First-principles data

crystal & method & remark & Vth change [V] & change in thickness on adding the layer [Å] & per-cation energy referenced to the corresponding crystalline oxide [eV] \\
\hline
SiO$_{2}$(amorphous)/HfO$_{2}$(largely crystalline) with a layer of 75% Sn–25% Sc mixed oxide & r²SCAN & a learned potential made the glass & -0.063 & 2.643 & 0.592 \\